| Compound | Space group | Functional | Remark | E_mix (ref. PbS and MgS, both Fm-3m) [meV atom⁻¹] |
|---|---|---|---|---|
| Mg₃PbS₄ | Pm-3m | DFT (PBE) | doubtful: it includes the strain energy of another functional's geometry | 156.7 |